Computed values

With BEEF-vdW, we obtain for H2Zn2O3 in P-3m1, no. 164 a cell volume of 67.73 Å³, a number of atoms in the cell of 7 and a volume per atom of 9.676 Å³.
With PET-OMat-S (machine-learned potential), we obtain for PtCo3SnS2 in R-3m, no. 166 a cell volume (hexagonal axes, Z = 3) of 315.7 Å³.